cubic Tl2SiF6 (space group Fm-3m) was studied in GGA-PBEsol, where its cell volume V equals 592.5 Å³, its number of atoms in the cell equals 36 and its volume per atom equals 16.46 Å³.

NbV9O10 (space group I41/a) was studied in r2SCAN+U, where its cell volume (Z = 4) equals 816.8 Å³.

LaTiAl2O6 (space group I-42m) was studied in GGA-PBE, where its volume of the unit cell (20 atoms) equals 205.5 Å³ and its volume per atom equals 10.28 Å³.

Within r²SCAN, tetragonal TlS (space group I4/mcm) is found to have a cell volume (16 atoms) of 428.0 Å³.

rhombohedral intermetallic PtAl (space group R-3m) was studied in r²SCAN, where its cell volume V (hexagonal axes, Z = 3) equals 89.30 Å³.

Within MACE-MPA-0 (machine-learned potential), tetragonal intermetallic Nb2Fe (space group I4/mmm) is found to have a volume of the unit cell (6 atoms) of 95.04 Å³.

Within HSE, Cd3HgSe4 (space group Amm2) is found to have a unit cell volume (16 atoms) of 466.4 Å³.

ScTa2S6 (space group C2/m) was studied in r2SCAN+rVV10, where its unit cell volume (18 atoms) equals 372.1 Å³.

orthorhombic intermetallic CePt (space group Cmcm) was studied in r2SCAN+D3, where its conventional cell volume (8 atoms) equals 189.0 Å³.

Within HSE, hexagonal thorium thallium indium fluoride ThTlInF6 (space group P-6) is found to have a volume of the unit cell (9 atoms) of 161.0 Å³ and a volume per atom of 17.89 Å³.

monoclinic sodium lithium potassium sulfide NaLiK2S2 (space group C2) was studied in GGA-PBEsol, where its unit-cell volume equals 301.1 Å³, its number of formula units Z equals 2 and its volume per atom equals 25.09 Å³.

wurtzite ZnS (space group P63mc) was studied in HSE, where its unit cell volume equals 79.92 Å³ and its number of atoms in the cell equals 4.